Computed values

According to r2SCAN+rVV10, HgY5Se4 [I4/m, tetragonal] has a bulk resistivity times mean free path along the axis where the product is largest of 38.1 ×10⁻¹⁶ Ω m².